Calculated properties

Within r2SCAN shifted to the HSE06 gap, AuScS2 (P2/c) is found to have a refractive index in the long-wavelength limit of 2.69, a high-frequency relative permittivity of 7.26, a n(589 nm) of 2.98, a long-wavelength birefringence of 0.251, an optical birefringence at 589 nm of 0.331 and a photon energy at which the direct absorption coefficient reaches 1 μm⁻¹ of 2.53 eV.
Cs2KScF6 (Fm-3m) was studied in r2SCAN shifted to the HSE06 gap, where its refractive index in the long-wavelength limit equals 1.50, its high-frequency relative permittivity equals 2.24, its n(589 nm) equals 1.50, its Abbe coefficient equals 84, its photon energy at which the direct absorption coefficient reaches 1 μm⁻¹ equals 9.25 eV and its calculated absorption onset relative to the band gap equals 0.08 eV.
Within r2SCAN shifted to the HSE06 gap, Na3Sc3HfO8 (R-3m) is found to have a refractive index in the long-wavelength limit of 1.83, a high-frequency relative permittivity of 3.36, a n(589 nm) of 1.86, a long-wavelength birefringence of 0.132, an optical birefringence at 589 nm of 0.141 and an Abbe coefficient of 42.
C10H5BrO3 (P-1) was studied in r2SCAN+rVV10 shifted to the HSE06 gap, where its refractive index in the long-wavelength limit equals 1.91, its high-frequency relative permittivity equals 3.64, its n(589 nm) equals 1.99, its long-wavelength birefringence equals 0.566, its optical birefringence at 589 nm equals 0.668 and its Abbe coefficient equals 13.
SrGa2NpBr8 (P2/m) was studied in r2SCAN+rVV10 shifted to the HSE06 gap, where its refractive index in the long-wavelength limit equals 2.09, its high-frequency relative permittivity equals 4.39, its n(589 nm) equals 1.93, its long-wavelength birefringence equals 0.171, its optical birefringence at 589 nm equals 0.060 and its photon energy at which the direct absorption coefficient reaches 1 μm⁻¹ equals 1.46 eV.
Within r2SCAN shifted to the HSE06 gap, Ag5F7 (P-1) is found to have a refractive index in the long-wavelength limit of 3.33, a high-frequency relative permittivity of 11.1, a long-wavelength birefringence of 2.637, an optical birefringence at 589 nm of 0.751, a photon energy at which the direct absorption coefficient reaches 1 μm⁻¹ of 0.80 eV and a calculated absorption onset relative to the band gap of 0.02 eV.
Within r2SCAN shifted to the HSE06 gap, Dy3SbO3 (C2/m) is found to have a refractive index in the long-wavelength limit of 2.84, a high-frequency relative permittivity of 8.05, a n(589 nm) of 3.11, a long-wavelength birefringence of 0.592, an optical birefringence at 589 nm of 0.589 and a photon energy at which the direct absorption coefficient reaches 1 μm⁻¹ of 1.60 eV.
RbBa2PaS5 (Immm) was studied in r2SCAN+rVV10 shifted to the HSE06 gap, where its refractive index in the long-wavelength limit equals 2.19, its high-frequency relative permittivity equals 4.81, its n(589 nm) equals 2.35, its long-wavelength birefringence equals 0.100, its optical birefringence at 589 nm equals 0.109 and its photon energy at which the direct absorption coefficient reaches 1 μm⁻¹ equals 2.75 eV.